Calculated properties

formula; symmetry; method; result
Bi3InS6; No. 160; optB86b-vdW; total magnetic moment 0.00 μB/formula unit
RbNi4Pb4Bi8; No. 4; r²SCAN; net magnetic moment per f.u. 0.00 μB